Calculated properties

| crystal | symmetry | functional | DOS effective mass m_d* of the conduction band [mₑ] | N_c at 300 K [cm^-3] | CB1–CB2 separation within the CBM spin channel [eV] | valence-band density-of-states effective mass [mₑ] | effective valence band density of states (300 K) [cm^-3] | energy offset ΔE to the next same-spin valence band [eV] |
|---|---|---|---|---|---|---|---|---|
| UAc2Rb2Se6 | C2/m, No. 12 | r2SCAN+rVV10 | 11 | 8.8e+20 | 0.11 | 16 | 1.6e+21 | 0.01 |